Simulation summary

Formula	Symmetry	Method	Result
Tl4BaSe3	I4/mcm	HSE06+D3	volume of the unit cell 930.2 Å³; number of atoms in the cell 32; volume per atom 29.07 Å³
PrRhSi	P4/nmm	SevenNet-0 (machine-learned potential)	unit cell volume 123.9 Å³; number of atoms in the cell 6
Zn2Sb2O7	Fd-3m	hybrid DFT (HSE06)	conventional cell volume 1017 Å³; number of atoms in the cell 88
HgZnSe2	Cm	PET-MAD-S 1.6 (machine-learned potential)	unit-cell volume 415.4 Å³; number of atoms in the cell 16
K2WO2F4	C2/m	DFT (PBEsol)	unit cell volume (18 atoms) 274.5 Å³
VTlF2	R-3m	DFT (PBEsol)	unit cell volume (hexagonal axes, Z = 3) 230.0 Å³
ScAlN2	R-3m	DFT (PBE)	unit cell volume (hexagonal axes) 120.6 Å³; number of formula units Z 3
HgS	P63mc	DFT (PBE)	cell volume V (12 atoms) 324.5 Å³; volume per atom 27.04 Å³
AgC3O5N5	P21/c	DFT (r2SCAN)	volume of the conventional unit cell 715.1 Å³; number of atoms in the cell 56
NaCl3	R-3m	DFT (r2SCAN)	unit cell volume (hexagonal axes, Z = 3) 340.1 Å³; volume per atom 28.34 Å³
Al2PtPd	P4/mmm	HSE12s	volume of the unit cell 56.96 Å³; number of atoms in the cell 4; volume per atom 14.24 Å³
Sr2RuNbO6	P4/mmm	MACE-MPA-0 (machine-learned potential)	unit cell volume (10 atoms) 133.3 Å³; volume per atom 13.33 Å³
KNaGa2Si2	P4mm	DFT (r2SCAN)	unit-cell volume (6 atoms) 140.4 Å³
MgRh2PdB	P4/mmm	DFT (PBEsol)	conventional cell volume (Z = 1) 67.86 Å³
rock-salt GeC	Fm-3m	DFT (PBEsol)	unit cell volume (Z = 4) 81.64 Å³
BiTiF6	R-3	DFT (PBEsol)	volume of the unit cell (hexagonal axes) 395.3 Å³; number of atoms in the cell 24